Computed values

crystal & symmetry & case & functional & remark & result \\
\hline
rhombohedral ordered YTe$_{0.5}$Se$_{0.5}$ & R3m & - & r2SCAN+rVV10 & - & interband ε2 (0.5 eV) 50; interband ε2 (0.75 eV) 50; interband ε2 (1 eV) 32; interband ε2 (1.25 eV) 21; interband ε2 (1.5 eV) 19; interband ε2 (2 eV) 7.7 \\
pyrite-type cobalt diselenide & - & - & PBE+D3 & - & net moment 0.2 μB per atom \\
NiAuAg2 & R3m & - & LDA & - & density of states within about 0.4 eV of the Fermi level 0.824 states/eV per atom; spin polarisation near the Fermi level -16.50 %; largest spin moment on one atom 0.183 μB \\
Sr2FeO3Cl & P4/nmm & - & r2SCAN+U & - & elastic constant (C11) 156 GPa; elastic constant (C12) 83.1 GPa; elastic constant (C13) 41.8 GPa; elastic constant (C33) 82.8 GPa; elastic constant (C44) 44.8 GPa; elastic constant (C66) 81.6 GPa \\
triclinic Bi6 O20 P4 Pb1 & P$\bar{1}$ & mobile electrons & r2SCAN + spin-orbit coupling & - & Seebeck coefficient at 600 K (doping 1e+18 per cm³) -681 μV/K; Seebeck coefficient at 600 K (doping 1e+19 per cm³) -483 μV/K; Seebeck coefficient at 600 K (doping 1e+20 per cm³) -286 μV/K; Seebeck coefficient at 600 K (doping 1e+21 per cm³) -99 μV/K \\
cubic Ca6 F1 Ge2 N1 & Fm$\bar{3}$m & - & r²SCAN & - & nearest neighbours (Ca–N) 2.31 Å; nearest neighbours (Ca–F) 2.46 Å; nearest neighbours (Ca–Ge) 3.38 Å \\
GeTe2 & I-42d & at 300 K & r2SCAN+rVV10 & - & frequency below which heat is carried (50%) 30 cm-1; frequency below which heat is carried (90%) 78 cm-1 \\
tetragonal CsAgC$_2$ (cesium silver carbide) & P4/mmm & - & rev-vdW-DF2 & - & lowest optical phonon at the zone centre (negative if imaginary) 31.81 cm⁻¹ \\
monoclinic Cu3 S1 Se2 Ta1 Te1 & Cm & - & r²SCAN & signs depend on the cell's orientation & ions' part of the Pockels coefficient (r13) -0.16 pm/V; ions' part of the Pockels coefficient (r51) -0.15 pm/V; ions' part of the Pockels coefficient (r21) -0.01 pm/V; ions' part of the Pockels coefficient (r23) 0.12 pm/V; ions' part of the Pockels coefficient (r42) 0.22 pm/V; ions' part of the Pockels coefficient (r62) 0.21 pm/V \\
tetragonal Ba$_2$HfTiO$_6$ (barium hafnium titanium oxide) & P4mm & $\mathrm{V_{O}}$ defect, 1b site (0.5, 0.5, 0.96), under growth conditions most favorable to the defect & r2SCAN with HSE06 band edges & further charges may be stable & formation energy with Fermi level at valence band top (charge +2) -6.64 eV; formation energy with Fermi level at valence band top (charge +1) -3.27 eV \\
trigonal Re1 S3 Se1 Ti1 & P3m1 & - & r2SCAN+D3(BJ) & - & density 6.010 g/cm³; mean distance to the nearest neighbour 2.426 Å; lattice constant a 3.310 Å; lattice constant c 11.91 Å; mean distance from the Re site to its 6 nearest neighbours 2.449 Å \\
orthorhombic intermetallic Sr$_2$Zn$_2$Al & Immm & (011) surface & r²SCAN & - & work function 2.2 eV \\
calcite-type gallium borate & R$\bar{3}$c & - & r²SCAN & - & lattice thermal conductivity along a at 300 K by the Boltzmann equation in r2SCAN 16.91 W/(m K); lattice thermal conductivity along b at 300 K by the Boltzmann equation in r2SCAN 16.91 W/(m K); lattice thermal conductivity along c at 300 K by the Boltzmann equation in r2SCAN 17.51 W/(m K); free path beyond which half of the heat is carried at 300 K by the Boltzmann equation in r2SCAN 38.9 nm; mean lattice thermal conductivity with one isotope of each element at 300 K by the Boltzmann equation in r2SCAN 17.45 W/(m K); share of the heat-carrying phonons' scattering that is by four-phonon collisions at 300 K by the Boltzmann equation in r2SCAN 2.9 % \\
hexagonal Cl3 O6 Pr3 W1 & P6$_3$/m & - & r²SCAN & - & field gradient Vzz (Cl) -3.75 ×10²¹ V/m²; field gradient's asymmetry (Cl) 0.57; quadrupole coupling size (Cl) 7.41 MHz; highest NQR line (Cl) 3.90 MHz \\
rhombohedral As4 Cd1 Ga4 S1 & R3m & $\mathrm{Si_{Ga}}$ defect, 3a site at (0, 0, 0.4) & HSE06 & - & transition level above valence band (+1/0) 1.24 eV; transition level below conduction band (+1/0) 0.00 eV \\
YCuAg2 & Cmcm & - & r²SCAN & - & field gradient Vzz (Y) 4.43 ×10²¹ V/m²; field gradient's asymmetry (Y) 0.34; field gradient Vzz (Cu) 5.64 ×10²¹ V/m²; field gradient's asymmetry (Cu) 0.23; quadrupole coupling size (Cu) 30.0 MHz; highest NQR line (Cu) 15.1 MHz \\
monoclinic O6 Si2 Sr1 V1 & C2/c & - & r2SCAN+U & - & net moment 0.0 μB per atom \\
Ba2Ga3Sn & Fmmm & - & r²SCAN & - & states at the Fermi level 0.29 per eV per atom \\
Tl3SeO4F & I4/mcm & - & CHGNet 0.3.0 (machine-learned potential) & - & volume 20 Å³ per atom \\
orthorhombic intermetallic Rh$_3$In$_2$Ga & Cmmm & - & r²SCAN & - & plasma frequency 4.86 eV; rms Fermi velocity 6.69 ×10⁵ m/s; resistivity times mean free path 15.3 ×10⁻¹⁶ Ω m²; lowest plasma frequency 4.38 eV; highest plasma frequency 5.66 eV; resistivity times mean free path along best axis 10.4 ×10⁻¹⁶ Ω m² \\
orthorhombic ThCoGe (thorium cobalt germanide) & Cmcm & - & r²SCAN & - & net moment 0.3 μB per atom \\
AgBi2CuO2Se2 & P-4m2 & - & r²SCAN & - & density 8.86 g/cm³ \\
orthorhombic Ca2 Ge1 Se3 & Immm & mobile electrons & r2SCAN + spin-orbit coupling & - & Seebeck coefficient at 300 K (doping 1e+18 per cm³) -502 μV/K; Seebeck coefficient at 300 K (doping 1e+19 per cm³) -306 μV/K; Seebeck coefficient at 300 K (doping 1e+20 per cm³) -122 μV/K; Seebeck coefficient at 300 K (doping 1e+21 per cm³) -35 μV/K \\
monoclinic intermetallic BaIrSn & P2$_1$/c & recoil-free γ-ray resonance absorption by tin-119 & r²SCAN & - & isomer shift against CaSnO3 or SnO2 (Sn) 1.81 mm/s; quadrupole splitting (Sn) -2.07 mm/s; field gradient Vzz (Sn) 22.8 ×10²¹ V/m²; field gradient's asymmetry (Sn) 0.79 \\